First-principles data

We ran r²SCAN, against HSE06's band edges on an O vacancy (V_{O}) in LiDyO2 in No. 62 (remark: 4f levels left out) and found that its depth of the V_O donor level below the conduction band edge is 2.05 eV and its min(ET − EV, EC − ET) for the deepest defect level is 3.02 eV.